{"compound": "C10H13NOS", "space_group": "P-1", "method": "r2SCAN+rVV10", "number of electrons in occupied 2p states per C atom": 2.8, "centre of gravity of the occupied C 2p states with respect to the top of the valence band [eV]": -5.13, "number of electrons in occupied 1s states per H atom": 0.7, "centre of gravity of the occupied H 1s states with respect to the top of the valence band [eV]": -5.77, "number of electrons in occupied 2p states per O atom": 4.3, "centre of gravity of the occupied O 2p states with respect to the top of the valence band [eV]": -5.46}
{"compound": "interface between crystalline PtW and a-HfO2", "method": "r²SCAN", "remark": "a learned potential made the glass", "vacuum work function of the separated metal slab [eV]": 5.010, "work of separation W_sep without relaxation [J/m2]": 2.838}
{"compound": "Pb3Zn3WO6(PO4)2", "space_group": "P321, #150", "method": "r²SCAN", "Frohlich constant for electrons": 6.73, "hole–LO-phonon Fröhlich coupling α_h": 10.6, "effective LO phonon energy ħω_LO [meV]": 45}
{"compound": "RhPd2Sb6", "space_group": "P-31m", "method": "r²SCAN", "Im ε_inter at ħω = 3 eV": 16, "Im ε_inter at ħω = 5 eV": 5.7}
{"compound": "Ir2AlSi", "space_group": "Fm-3m", "method": "HSE", "mean atomic volume [Å³/atom]": 13}
{"compound": "MgMnMo2N4", "space_group": "P2/c, #13", "method": "r²SCAN", "stiffness coefficient c44 [GPa]": 187, "stiffness coefficient c55 [GPa]": 95.7, "stiffness coefficient c66 [GPa]": 89.6, "stiffness coefficient c15 [GPa]": -0.2, "stiffness coefficient c25 [GPa]": -3.9, "stiffness coefficient c35 [GPa]": 2.5}
{"compound": "Zr6N6Te2S", "space_group": "P-31m, #162", "method": "mBEEF", "mean density of states in a window of roughly ±0.4 eV centred on E_F [states/eV per atom]": 0.043}
{"compound": "Ca2VO3", "space_group": "Immm", "system": "neutral V-on-Ca antisite, 36-atom cell", "method": "PBEsol+DMFT", "maximum PM-phase persistent d-shell moment [Bohr magnetons]": 2.929, "largest instantaneous d-shell moment m_inst [Bohr magnetons]": 3.001}
{"compound": "Sc2PtAl", "space_group": "P4/mmm, #123", "method": "r²SCAN", "PDOS(E_F) of scandium 3d orbitals per eV per atom of Sc": 0.37, "PDOS(E_F) of platinum 5d orbitals per eV per atom of Pt": 0.20, "PDOS(E_F) of aluminum 3p orbitals per eV per atom of Al": 0.17}
{"compound": "TbPdAl", "space_group": "P-62m", "method": "r²SCAN", "bulk modulus K [GPa]": 101}
{"compound": "FePS3", "space_group": "P-1", "method": "r2SCAN+rVV10", "minimum phosphorus–sulfur bond distance d_min [angstrom]": 2.02, "minimum iron–sulfur bond distance d_min [angstrom]": 2.42}
{"compound": "Fe7SnN2", "space_group": "P4/mmm, #123", "method": "PBEsol+DMFT at 600 K with a fixed double counting", "smaller of the magnetic-ion shares of the valence and conduction band edge states in DMFT, taken as 0 when no gap exists or a wide band sets it [%]": 0.00, "mean persistent Fe moment (DMFT) [Bohr magnetons]": 1.59}
{"compound": "CaLaIr2Ga(101) surface", "space_group": "Imm2, #44", "system": "half a layer of Ga termination above Ca", "method": "r²SCAN", "work function [eV]": 2.9}
{"compound": "cubic YAg(100) on a tetragonal BaTiO3(100) substrate", "method": "r2SCAN+rVV10", "minimum interfacial distance [angstrom]": 2.30, "dipole potential step across the interface [eV]": -0.79}
{"compound": "Ba6Te2Se3S", "space_group": "C2/m, #12", "system": "calculated at 300 K", "method": "r2SCAN+rVV10", "ω at 50% κ_ph accumulation [cm^-1]": 38, "ω at 90% κ_ph accumulation [cm^-1]": 81}
{"compound": "Cs4KLiGa2F12", "space_group": "R-3m", "system": "at 300 K", "method": "r²SCAN", "cubic anharmonic force as a percentage of the harmonic force at classical thermal displacements": 25, "4ph percentage of the scattering rate of heat-carrying modes": 18, "percent of lattice heat conduction due to interband phonon tunneling": 30}
{"compound": "delafossite silver indium oxide", "space_group": "R-3m, #166", "method": "HSE", "calculated electronic band gap [eV]": 1.6, "experimental value": "band gap = 1.9 eV (α, delafossite)"}
{"compound": "PtSeS on WS2", "method": "r2SCAN+rVV10 with HSE06 band edges", "remark": "this method failed a lab check: barrier for holes", "barrier height for holes going from WS2 to PtSeS [eV]": 0.838}
{"compound": "Ca3InSb3", "space_group": "Pnma, #62", "method": "r2SCAN+rVV10", "electron density-of-states effective mass [m₀]": 0.34, "N_C (300 K) [cm^-3]": 5.1e+18, "energy separation between the two lowest conduction bands [eV]": 0.00, "effective mass of holes [m₀]": 0.32, "hole density-of-states effective mass [m₀]": 0.38, "VB effective density of states at room temperature [cm^-3]": 6e+18}
{"compound": "Cu2ZnCl4", "space_group": "P-42m", "method": "GFN1-xTB (tight binding)", "mean atomic volume [Å³/atom]": 23}
{"compound": "CaPdAu2", "space_group": "R-3m, #166", "method": "r²SCAN", "mean atomic volume [Å³/atom]": 20}
{"compound": "P21/m Bi2In4S9(100) on Fd-3m Si(110)", "method": "r2SCAN+rVV10 with HSE06 band edges", "barrier height for holes going from Bi2In4S9 to Si [eV]": -2.08, "barrier height for electrons going from Si to Bi2In4S9 [eV]": -0.893}
{"compound": "post-aragonite strontium carbonate", "space_group": "Pmmn, #59", "system": "electrons as charge carriers", "method": "HSE06 with spin–orbit coupling", "Seebeck coefficient S at room temperature and doping concentration 1e+18 cm⁻³ [uV/K]": -770, "Seebeck coefficient S at room temperature and doping concentration 1e+19 cm⁻³ [uV/K]": -572, "Seebeck coefficient S at room temperature and doping concentration 1e+20 cm⁻³ [uV/K]": -376, "Seebeck coefficient S at room temperature and doping concentration 1e+21 cm⁻³ [uV/K]": -189}
{"compound": "NiAs-type IrSb", "method": "r²SCAN", "bare conduction-electron plasma energy E_p [eV]": 6.73, "lowest principal unscreened plasma frequency [eV]": 6.49, "energy of the lowest-lying plasmon [eV]": 21.66, "−Re(ε)/Im(ε) at a wavelength of 633 nm": 0.47, "absorptance averaged over the solar spectrum in the opaque limit [%]": 38, "visible light transmittance of a 10 nm film [%]": 36}